formula; symmetry; method; remark; result
alpha-tantalum hemicarbide; -; r2SCAN; -; unit-cell volume (Z = 1) 41.40 Å³
CaCrO12P3Ti; R3c; r2SCAN+U; -; "unit-cell volume (hexagonal axes) 1368 Å³; number of formula units Z 6; volume per atom 12.67 Å³"
Sr2AuAs; R-3m; MACE-MPA-0 (machine-learned potential); -; "unit-cell volume (hexagonal axes) 393.2 Å³; number of atoms in the cell 12; volume per atom 32.77 Å³"
lithium aluminum selenide; I4/mcm; optB88-vdW; -; "unit-cell volume 349.5 Å³; number of atoms in the cell 16; volume per atom 21.84 Å³"
thortveitite-type lutetium pyrosilicate; -; r2SCAN; -; unit-cell volume (22 atoms) 277.6 Å³
LiMnNbO4; P4322; PET-OMat-S (machine-learned potential); not the ground state; "unit-cell volume 336.7 Å³; number of formula units Z 4"
Cd3S2Se; P3m1; PET-MAD-S 1.6 (machine-learned potential); -; "unit-cell volume 158.8 Å³; number of atoms in the cell 6; volume per atom 26.47 Å³"
titanium aluminide; C2/m; r2SCAN; -; unit-cell volume (28 atoms) 451.1 Å³
BrO4P3; P4/mmm; r2SCAN; -; unit-cell volume (8 atoms) 99.47 Å³
Ca2Se4TeZn3; Imm2; PET-MAD-S 1.6+D3(BJ) (machine-learned potential); -; unit-cell volume (Z = 2) 559.3 Å³
Br5Na2Tl3; C2/m; PBEsol; -; unit-cell volume (Z = 2) 629.7 Å³
AlGa2P3; Cmc21; PET-OMat-S (machine-learned potential); -; "unit-cell volume (Z = 4) 501.5 Å³; volume per atom 20.90 Å³"